Simulation summary

1. ordered Cd₀.₂₅Zn₀.₇₅O (space group No. 31): r2SCAN Fröhlich α (electrons) 0.582, polaron binding energy E_pol (electron) 38 meV, electron polaron mass 0.17 m_e, Fröhlich coupling constant α for holes 1.81, binding energy of the hole polaron 119 meV, hole effective mass including the polaron correction 2.6 m_e
2. ordered Cd₀.₅Zn₀.₅S (space group No. 33): r2SCAN Fröhlich α (electrons) 0.570, polaron binding energy E_pol (electron) 22 meV, electron polaron mass 0.20 m_e, Fröhlich coupling constant α for holes 1.28, binding energy of the hole polaron 50 meV, hole effective mass including the polaron correction 1.3 m_e
3. dirubidium selenate (space group No. 62): r2SCAN Fröhlich α (electrons) 4.54, polaron binding energy E_pol (electron) 133 meV, electron polaron mass 1.7 m_e, averaged LO-phonon energy ELO 27 meV
4. CaH2P2O7 (space group C2/c): r2SCAN Fröhlich α (electrons) 2.77, polaron binding energy E_pol (electron) 195 meV, electron polaron mass 0.93 m_e, averaged LO-phonon energy ELO 68 meV
5. barium calcium sulfide BaCa₂S₃ (space group No. 164): r²SCAN+rVV10 and r²SCAN Fröhlich α (electrons) 1.70, polaron binding energy E_pol (electron) 67 meV, electron polaron mass 0.63 m_e, Fröhlich coupling constant α for holes 2.02, binding energy of the hole polaron 80 meV, hole effective mass including the polaron correction 0.97 m_e
6. Sr₂(NO₃)(OH)₃ (space group No. 189): r2SCAN Fröhlich α (electrons) 7.28, averaged LO-phonon energy ELO 45 meV
7. CuAsO2 (space group C2): r2SCAN Fröhlich α (electrons) 2.03, polaron binding energy E_pol (electron) 128 meV, electron polaron mass 2.9 m_e, Fröhlich coupling constant α for holes 1.74, binding energy of the hole polaron 111 meV, hole effective mass including the polaron correction 2.0 m_e
8. silver zinc fluoride AgZnF₅ (space group No. 2): r2SCAN Fröhlich α (electrons) 2.48, polaron binding energy E_pol (electron) 84 meV, averaged LO-phonon energy ELO 33 meV
9. LiBa₂B₅O₁₀ (space group No. 11): r2SCAN Fröhlich α (electrons) 3.79, polaron binding energy E_pol (electron) 204 meV, electron polaron mass 1.9 m_e, Fröhlich coupling constant α for holes 8.67, averaged LO-phonon energy ELO 51 meV
10. Na₂Cd₃(P₂O₇)₂ (space group No. 2): r2SCAN Fröhlich α (electrons) 2.67, polaron binding energy E_pol (electron) 144 meV, electron polaron mass 0.81 m_e, Fröhlich coupling constant α for holes 8.64, averaged LO-phonon energy ELO 52 meV
11. Li2GeF6 (space group P321): r2SCAN Fröhlich α (electrons) 4.35, polaron binding energy E_pol (electron) 307 meV, electron polaron mass 2.4 m_e, averaged LO-phonon energy ELO 66 meV
12. NdOCl (space group P4/nmm): r2SCAN Fröhlich α (electrons) 2.25, polaron binding energy E_pol (electron) 102 meV, electron polaron mass 0.80 m_e, averaged LO-phonon energy ELO 44 meV
13. AlSiP (space group No. 156): r2SCAN Fröhlich α (electrons) 0.154, polaron binding energy E_pol (electron) 9.0 meV, electron polaron mass 0.36 m_e, Fröhlich coupling constant α for holes 0.177, binding energy of the hole polaron 10 meV, hole effective mass including the polaron correction 0.52 m_e
14. AgH₃C₅O₃S (space group No. 2): r2SCAN Fröhlich α (electrons) 5.03, polaron binding energy E_pol (electron) 157 meV, Fröhlich coupling constant α for holes 4.54, binding energy of the hole polaron 137 meV, averaged LO-phonon energy ELO 29 meV
15. andalusite (Al₂SiO₅): r2SCAN Fröhlich α (electrons) 1.93, polaron binding energy E_pol (electron) 189 meV, electron polaron mass 0.68 m_e, Fröhlich coupling constant α for holes 5.62, averaged LO-phonon energy ELO 95 meV
16. silver metaborate (space group No. 9): r2SCAN Fröhlich α (electrons) 2.73, polaron binding energy E_pol (electron) 107 meV, electron polaron mass 1.5 m_e, Fröhlich coupling constant α for holes 3.21, binding energy of the hole polaron 137 meV, hole effective mass including the polaron correction 2.9 m_e
17. NaBaSbS3 (space group P21/c): r²SCAN+rVV10 and r²SCAN Fröhlich α (electrons) 1.96, polaron binding energy E_pol (electron) 55 meV, Fröhlich coupling constant α for holes 2.40, binding energy of the hole polaron 68 meV, hole effective mass including the polaron correction 1.8 m_e, averaged LO-phonon energy ELO 27 meV
18. BaGe(AsO4)2 (space group C2/m): r2SCAN Fröhlich α (electrons) 2.70, polaron binding energy E_pol (electron) 135 meV, electron polaron mass 0.82 m_e, Fröhlich coupling constant α for holes 6.81, averaged LO-phonon energy ELO 48 meV
19. Na₂Tm₂B₂TeO₁₀ (space group No. 14): r2SCAN Fröhlich α (electrons) 2.69, polaron binding energy E_pol (electron) 173 meV, electron polaron mass 1.2 m_e, Fröhlich coupling constant α for holes 11.9, averaged LO-phonon energy ELO 62 meV
20. Tl₂Ti(IO₃)₆ (space group No. 148): r2SCAN Fröhlich α (electrons) 6.27, averaged LO-phonon energy ELO 42 meV
21. La₆TeO₁₂ (space group No. 148): r2SCAN Fröhlich α (electrons) 3.05, polaron binding energy E_pol (electron) 197 meV, electron polaron mass 2.2 m_e, averaged LO-phonon energy ELO 62 meV
22. lanthanum aluminum telluride LaAlTe₂ (space group No. 6): r²SCAN+rVV10 and r²SCAN Fröhlich α (electrons) 0.338, polaron binding energy E_pol (electron) 7.1 meV, electron polaron mass 0.46 m_e, Fröhlich coupling constant α for holes 0.232, binding energy of the hole polaron 4.9 meV, hole effective mass including the polaron correction 0.18 m_e
23. SrAg₂TeSe (space group No. 156): r²SCAN+rVV10 and r²SCAN Fröhlich α (electrons) 0.597, polaron binding energy E_pol (electron) 11 meV, electron polaron mass 0.16 m_e, Fröhlich coupling constant α for holes 1.10, binding energy of the hole polaron 21 meV, hole effective mass including the polaron correction 0.62 m_e
24. ZnAl₂Te₃Se (space group No. 1): r²SCAN+rVV10 and r²SCAN Fröhlich α (electrons) 0.375, polaron binding energy E_pol (electron) 12 meV, electron polaron mass 0.24 m_e, Fröhlich coupling constant α for holes 0.628, binding energy of the hole polaron 20 meV, averaged LO-phonon energy ELO 32 meV
25. NaPTeO₅ (space group No. 2): r2SCAN Fröhlich α (electrons) 3.84, polaron binding energy E_pol (electron) 267 meV, electron polaron mass 3.6 m_e, Fröhlich coupling constant α for holes 4.86, binding energy of the hole polaron 326 meV, averaged LO-phonon energy ELO 66 meV
26. C₈H₇O₉Tb (space group No. 2): r²SCAN+rVV10 and r²SCAN Fröhlich α (electrons) 5.80, Fröhlich coupling constant α for holes 6.21, averaged LO-phonon energy ELO 54 meV
27. sodium nickel oxide Na₂NiO₂ (space group No. 36): r²SCAN+U Fröhlich α (electrons) 4.44, polaron binding energy E_pol (electron) 232 meV, averaged LO-phonon energy ELO 51 meV
28. Cs₂CdP₂O₇ (space group No. 62): r2SCAN Fröhlich α (electrons) 4.17, polaron binding energy E_pol (electron) 141 meV, electron polaron mass 1.4 m_e, averaged LO-phonon energy ELO 32 meV
29. U2SiO8·2H2O (space group Fddd): r2SCAN Fröhlich α (electrons) 12.7, Fröhlich coupling constant α for holes 5.12, binding energy of the hole polaron 339 meV, averaged LO-phonon energy ELO 61 meV
30. magnesium zinc fluoride Mg₂ZnF₆ (space group No. 58): r2SCAN Fröhlich α (electrons) 3.28, polaron binding energy E_pol (electron) 216 meV, electron polaron mass 1.1 m_e, Fröhlich coupling constant α for holes 15.4, averaged LO-phonon energy ELO 63 meV
31. barium strontium arsenide BaSr₂As₂ (space group No. 164): r²SCAN+rVV10 and r²SCAN Fröhlich α (electrons) 1.85, polaron binding energy E_pol (electron) 37 meV, electron polaron mass 0.98 m_e, averaged LO-phonon energy ELO 20 meV
32. lithium praseodymium oxide LiPrO₂ (space group No. 14): r2SCAN Fröhlich α (electrons) 3.39, polaron binding energy E_pol (electron) 242 meV, Fröhlich coupling constant α for holes 3.73, binding energy of the hole polaron 268 meV, averaged LO-phonon energy ELO 68 meV